CdAl$_2$SeS$_3$ (P1, #1), at a temperature of 600 K by DFT (r2SCAN) -> a-axis lattice thermal conductivity of a single 100 nm grain 1.7 W/m·K, single-grain lattice thermal conductivity κ$_l$ (b axis, 100 nm grain) 1.6 W/m·K, phonon thermal conductivity in the c direction inside one 100 nm grain 1.8 W/m·K
C$_3$H$_4$LiN$_7$O (P$\bar{1}$, #2), at a temperature of 300 K by r2SCAN+rVV10 -> single-grain lattice thermal conductivity κ$_l$ (b axis, 100 nm grain) 1.6 W/m·K
In$_2$Te$_2$S (Imm2, #44), at a temperature of 600 K by r2SCAN+rVV10 -> a-axis lattice thermal conductivity of a single 100 nm grain 1.4 W/m·K, single-grain lattice thermal conductivity κ$_l$ (b axis, 100 nm grain) 0.97 W/m·K, phonon thermal conductivity in the c direction inside one 100 nm grain 0.59 W/m·K